{"compound": "Ag6Zn6Bi", "space_group": "Immm", "method": "r2SCAN", "cell volume V [Å³]": 437.3, "number of atoms in the cell": 26}
{"compound": "CsKMgS2", "space_group": "P-4m2", "method": "r2SCAN", "cell volume V (5 atoms) [Å³]": 152.6, "volume per atom [Å³]": 30.53}
{"compound": "Li11Mn2Rh7O20", "space_group": "P-1", "method": "r²SCAN+U", "cell volume V (40 atoms) [Å³]": 364.0}
{"compound": "Co5Cu4", "space_group": "I4/mmm", "method": "r2SCAN", "cell volume V [Å³]": 201.4, "number of atoms in the cell": 18}
{"compound": "Y2MnSe4", "space_group": "Fd-3m", "method": "r²SCAN+U", "cell volume V (56 atoms) [Å³]": 1567}
{"compound": "Zr2TiPt3GeSi2", "space_group": "Imm2", "method": "HSE06", "cell volume V [Å³]": 329.3, "number of formula units Z": 2, "volume per atom [Å³]": 18.30}
{"compound": "Ti3AuN", "space_group": "Pm-3m", "method": "HSE06", "cell volume V [Å³]": 68.89, "number of formula units Z": 1, "volume per atom [Å³]": 13.78}
{"compound": "GeNb2O6", "space_group": "Cc", "method": "r2SCAN", "cell volume V (36 atoms) [Å³]": 458.3, "volume per atom [Å³]": 12.73}